r²SCAN predicts that TlPF4 [#5] has a b lattice parameter of 4.807 Å, a unit-cell parameter c of 6.049 Å, a ρ of 4.749 g cm⁻³, a ⟨d_NN⟩ of 1.886 Å and an average nearest-neighbor distance around P (CN = 4) of 1.702 Å.